Simulation summary

Calculations on Ag2BaMgP2O8 (P-3m1) with PBEsol yield a unit cell volume of 173.0 Å³, a number of atoms in the cell of 14 and a volume per atom of 12.35 Å³.
Calculations on ScPd (Pnma, orthorhombic) with r2SCAN yield a unit cell volume (Z = 4) of 147.9 Å³.
Calculations on L12 Pt3Zn (Pm-3m, cubic) with LAK yield a unit cell volume of 61.73 Å³ and a number of atoms in the cell of 4.
Calculations on Rb2NiSnF6 (Fm-3m) with r2SCAN+U yield a unit cell volume of 664.8 Å³ and a number of formula units Z of 4.